Calculated properties

LaRhCuGa₂ [No. 119]; r2SCAN; shortest Cu–Ga distance: 2.46 angstrom; shortest Rh–Ga distance: 2.46 angstrom; shortest La–Rh distance: 3.31 angstrom